Computed values

Within r2SCAN+U+rVV10 shifted to the HSE06 gap, KFeBr3 [Pnma, #62] is found to have an onset of direct absorption at 1 per μm of 3.88 eV, a theoretical onset above band gap of 0.11 eV, an onset of direct absorption at 10 per μm of 4.06 eV, a direct absorption at 589 nm of 0.00 per μm and an efficiency of an ideal solar cell 0.5 μm thick by direct absorption of 0.1 %.
Within r2SCAN+rVV10 shifted to the HSE06 gap, RbPCl6 [C2/c, #15] is found to have an onset of direct absorption at 1 per μm of 3.50 eV, a theoretical onset above band gap of 0.18 eV, an onset of direct absorption at 10 per μm of 4.23 eV, a direct absorption at 589 nm of 0.00 per μm and an efficiency of an ideal solar cell 0.5 μm thick by direct absorption of 1.2 %.
C16H14MnN3O4 [P-1] was studied in r2SCAN+rVV10 shifted to the HSE06 gap, where its onset of direct absorption at 1 per μm equals 3.41 eV, its theoretical onset above band gap equals 0.02 eV, its onset of direct absorption at 10 per μm equals 3.57 eV, its direct absorption at 589 nm equals 0.00 per μm and its efficiency of an ideal solar cell 0.5 μm thick by direct absorption equals 1.4 %.
ordered Rb0.5K0.5GaH4 [R-3, #148] was studied in r2SCAN shifted to the HSE06 gap, where its onset of direct absorption at 1 per μm equals 6.25 eV, its theoretical onset above band gap equals 0.17 eV, its onset of direct absorption at 10 per μm equals 6.49 eV, its direct absorption at 589 nm equals 0.00 per μm and its efficiency of an ideal solar cell 0.5 μm thick by direct absorption equals 0.0 %.
Within r2SCAN shifted to the HSE06 gap, RaAl2O(BO3)2 [R32, #155] is found to have an onset of direct absorption at 1 per μm of 6.81 eV, a theoretical onset above band gap of 0.74 eV, an onset of direct absorption at 10 per μm of 8.05 eV, a direct absorption at 589 nm of 0.00 per μm and an efficiency of an ideal solar cell 0.5 μm thick by direct absorption of 0.0 %.
C6H4O2NBr [P-1, #2] was studied in r2SCAN+rVV10 shifted to the HSE06 gap, where its onset of direct absorption at 1 per μm equals 3.42 eV, its theoretical onset above band gap equals 0.10 eV, its onset of direct absorption at 10 per μm equals 3.47 eV, its direct absorption at 589 nm equals 0.00 per μm and its efficiency of an ideal solar cell 0.5 μm thick by direct absorption equals 1.6 %.
Ca3Cd3CoO8 [R-3m, #166] was studied in r2SCAN+U shifted to the HSE06 gap, where its onset of direct absorption at 1 per μm equals 3.10 eV, its theoretical onset above band gap equals 0.47 eV, its onset of direct absorption at 10 per μm equals 3.43 eV, its direct absorption at 589 nm equals 0.00 per μm and its efficiency of an ideal solar cell 0.5 μm thick by direct absorption equals 3.1 %.
Cu2MnBr4 [I-42m, #121] was studied in r2SCAN+U+rVV10 shifted to the HSE06 gap, where its onset of direct absorption at 1 per μm equals 3.00 eV, its theoretical onset above band gap equals 0.12 eV, its onset of direct absorption at 10 per μm equals 4.14 eV, its direct absorption at 589 nm equals 0.00 per μm and its efficiency of an ideal solar cell 0.5 μm thick by direct absorption equals 4.4 %.
Within r2SCAN+rVV10 shifted to the HSE06 gap, orthorhombic NH4H2PO4 is found to have an onset of direct absorption at 1 per μm of 8.05 eV, a theoretical onset above band gap of 0.88 eV, an onset of direct absorption at 10 per μm of 9.06 eV, a direct absorption at 589 nm of 0.00 per μm and an efficiency of an ideal solar cell 0.5 μm thick by direct absorption of 0.0 %.
ordered K1.5Li0.5BeH4 [P-3m1, #164] was studied in r2SCAN shifted to the HSE06 gap, where its onset of direct absorption at 1 per μm equals 6.24 eV, its theoretical onset above band gap equals 0.51 eV, its onset of direct absorption at 10 per μm equals 6.59 eV, its direct absorption at 589 nm equals 0.00 per μm and its efficiency of an ideal solar cell 0.5 μm thick by direct absorption equals 0.0 %.
Within r2SCAN shifted to the HSE06 gap, Rb2MnFeH6 [P-3m1, #164] is found to have an onset of direct absorption at 1 per μm of 3.16 eV, a theoretical onset above band gap of 0.19 eV, an onset of direct absorption at 10 per μm of 3.42 eV, a direct absorption at 589 nm of 0.00 per μm and an efficiency of an ideal solar cell 0.5 μm thick by direct absorption of 2.9 %.
Within r2SCAN+rVV10 shifted to the HSE06 gap, DyHCl2 [P63/mmc, #194] (remark: 4f levels left out) is found to have an onset of direct absorption at 1 per μm of 5.45 eV, a theoretical onset above band gap of 0.06 eV, an onset of direct absorption at 10 per μm of 5.57 eV, a direct absorption at 589 nm of 0.00 per μm and an efficiency of an ideal solar cell 0.5 μm thick by direct absorption of 0.0 %.
Within r2SCAN+rVV10 shifted to the HSE06 gap, Pb4SeCl6 [Cm, #8] is found to have an onset of direct absorption at 1 per μm of 3.07 eV, a theoretical onset above band gap of 0.22 eV, an onset of direct absorption at 10 per μm of 3.65 eV, a direct absorption at 589 nm of 0.00 per μm and an efficiency of an ideal solar cell 0.5 μm thick by direct absorption of 4.1 %.
Within r2SCAN+rVV10 shifted to the HSE06 gap, C20H12Br2N2 [P-1, #2] is found to have an onset of direct absorption at 1 per μm of 3.38 eV, a theoretical onset above band gap of 0.10 eV, an onset of direct absorption at 10 per μm of 3.44 eV, a direct absorption at 589 nm of 0.00 per μm and an efficiency of an ideal solar cell 0.5 μm thick by direct absorption of 1.7 %.
Within r2SCAN shifted to the HSE06 gap, CsIO3 [R3m, #160] is found to have an onset of direct absorption at 1 per μm of 4.31 eV, a theoretical onset above band gap of 0.01 eV, an onset of direct absorption at 10 per μm of 4.82 eV, a direct absorption at 589 nm of 0.00 per μm and an efficiency of an ideal solar cell 0.5 μm thick by direct absorption of 0.0 %.
Fr3PbHg2F9 [P-3m1, #164] was studied in r2SCAN shifted to the HSE06 gap, where its onset of direct absorption at 1 per μm equals 4.11 eV, its theoretical onset above band gap equals 1.40 eV, its onset of direct absorption at 10 per μm equals 4.17 eV, its direct absorption at 589 nm equals 0.00 per μm and its efficiency of an ideal solar cell 0.5 μm thick by direct absorption equals 0.0 %.
KAsIF3 [P-1, #2] was studied in r2SCAN shifted to the HSE06 gap, where its onset of direct absorption at 1 per μm equals 4.60 eV, its theoretical onset above band gap equals 0.05 eV, its onset of direct absorption at 10 per μm equals 4.68 eV, its direct absorption at 589 nm equals 0.00 per μm and its efficiency of an ideal solar cell 0.5 μm thick by direct absorption equals 0.0 %.
Within r2SCAN shifted to the HSE06 gap, KSn4(PO4)3 [R3c] is found to have an onset of direct absorption at 1 per μm of 4.83 eV, a theoretical onset above band gap of 0.03 eV, an onset of direct absorption at 10 per μm of 4.97 eV, a direct absorption at 589 nm of 0.00 per μm and an efficiency of an ideal solar cell 0.5 μm thick by direct absorption of 0.0 %.
FrBa2Ni2F9 [R3m, #160] was studied in r2SCAN+U shifted to the HSE06 gap, where its onset of direct absorption at 1 per μm equals 6.42 eV, its theoretical onset above band gap equals 0.13 eV, its onset of direct absorption at 10 per μm equals 6.72 eV, its direct absorption at 589 nm equals 0.00 per μm and its efficiency of an ideal solar cell 0.5 μm thick by direct absorption equals 0.0 %.
Within r2SCAN+rVV10 shifted to the HSE06 gap, NaH2I [Pmmn, #59] is found to have an onset of direct absorption at 1 per μm of 5.14 eV, a theoretical onset above band gap of 0.05 eV, an onset of direct absorption at 10 per μm of 5.59 eV, a direct absorption at 589 nm of 0.00 per μm and an efficiency of an ideal solar cell 0.5 μm thick by direct absorption of 0.0 %.
Within r2SCAN shifted to the HSE06 gap, BaCeBS4 [P21/m] is found to have an onset of direct absorption at 1 per μm of 3.27 eV, a theoretical onset above band gap of 0.28 eV, an onset of direct absorption at 10 per μm of 5.00 eV, a direct absorption at 589 nm of 0.00 per μm and an efficiency of an ideal solar cell 0.5 μm thick by direct absorption of 1.2 %.
Within r2SCAN shifted to the HSE06 gap, Rb2LaGdO4 [P-3m1, #164] is found to have an onset of direct absorption at 1 per μm of 5.14 eV, a theoretical onset above band gap of 0.14 eV, an onset of direct absorption at 10 per μm of 5.46 eV, a direct absorption at 589 nm of 0.00 per μm and an efficiency of an ideal solar cell 0.5 μm thick by direct absorption of 0.0 %.
Within r2SCAN shifted to the HSE06 gap, SrCa2WN4 [Pmn21, #31] is found to have an onset of direct absorption at 1 per μm of 3.86 eV, a theoretical onset above band gap of 0.13 eV, an onset of direct absorption at 10 per μm of 4.28 eV, a direct absorption at 589 nm of 0.00 per μm and an efficiency of an ideal solar cell 0.5 μm thick by direct absorption of 0.2 %.
C12H10Br2 [C2/c, #15] was studied in r2SCAN+rVV10 shifted to the HSE06 gap, where its onset of direct absorption at 1 per μm equals 3.74 eV, its theoretical onset above band gap equals 0.05 eV, its onset of direct absorption at 10 per μm equals 3.78 eV, its direct absorption at 589 nm equals 0.00 per μm and its efficiency of an ideal solar cell 0.5 μm thick by direct absorption equals 0.4 %.
Within r2SCAN+U shifted to the HSE06 gap, CaFe2(PO4)2 [C2/c, #15] is found to have an onset of direct absorption at 1 per μm of 4.28 eV, a theoretical onset above band gap of 0.45 eV, an onset of direct absorption at 10 per μm of 6.35 eV, a direct absorption at 589 nm of 0.00 per μm and an efficiency of an ideal solar cell 0.5 μm thick by direct absorption of 0.0 %.
Within r2SCAN shifted to the HSE06 gap, orthorhombic Dy2TiO5 (remark: 4f levels left out) is found to have an onset of direct absorption at 1 per μm of 5.32 eV, a theoretical onset above band gap of 0.11 eV, an onset of direct absorption at 10 per μm of 5.53 eV, a direct absorption at 589 nm of 0.00 per μm and an efficiency of an ideal solar cell 0.5 μm thick by direct absorption of 0.0 %.
Sr3Cu3(PO4)4 [P21/c, #14] was studied in r2SCAN shifted to the HSE06 gap, where its onset of direct absorption at 1 per μm equals 3.95 eV, its theoretical onset above band gap equals 0.15 eV, its onset of direct absorption at 10 per μm equals 4.38 eV, its direct absorption at 589 nm equals 0.00 per μm and its efficiency of an ideal solar cell 0.5 μm thick by direct absorption equals 0.0 %.
FrKI2 [R-3m, #166] was studied in r2SCAN+rVV10 shifted to the HSE06 gap, where its onset of direct absorption at 1 per μm equals 4.68 eV, its theoretical onset above band gap equals 0.03 eV, its onset of direct absorption at 10 per μm equals 5.47 eV, its direct absorption at 589 nm equals 0.00 per μm and its efficiency of an ideal solar cell 0.5 μm thick by direct absorption equals 0.0 %.
Within r2SCAN+U shifted to the HSE06 gap, K2MoO2(PO4) [Fmm2, #42] is found to have an onset of direct absorption at 1 per μm of 3.08 eV, a theoretical onset above band gap of 0.08 eV, an onset of direct absorption at 10 per μm of 3.14 eV, a direct absorption at 589 nm of 0.00 per μm and an efficiency of an ideal solar cell 0.5 μm thick by direct absorption of 1.7 %.
Within r2SCAN+U shifted to the HSE06 gap, Dy2VO5 [P21/c] (remark: 4f levels left out) is found to have an onset of direct absorption at 1 per μm of 3.14 eV, a theoretical onset above band gap of 0.12 eV, an onset of direct absorption at 10 per μm of 5.41 eV, a direct absorption at 589 nm of 0.00 per μm and an efficiency of an ideal solar cell 0.5 μm thick by direct absorption of 1.9 %.
Within r2SCAN shifted to the HSE06 gap, monoclinic Ca2Nb2O7 is found to have an onset of direct absorption at 1 per μm of 4.81 eV, a theoretical onset above band gap of 0.20 eV, an onset of direct absorption at 10 per μm of 5.11 eV, a direct absorption at 589 nm of 0.00 per μm and an efficiency of an ideal solar cell 0.5 μm thick by direct absorption of 0.0 %.
Gd2GeO4(CO3) [P-1, #2] was studied in r2SCAN shifted to the HSE06 gap, where its onset of direct absorption at 1 per μm equals 6.20 eV, its theoretical onset above band gap equals 0.07 eV, its onset of direct absorption at 10 per μm equals 7.12 eV, its direct absorption at 589 nm equals 0.00 per μm and its efficiency of an ideal solar cell 0.5 μm thick by direct absorption equals 0.0 %.